Computed values

Formula & Space group & Functional & CBM effective mass [m_e] \\
\hline
AgPdAuO$_4$ & Imma & DFT-r2SCAN & 3.60 \\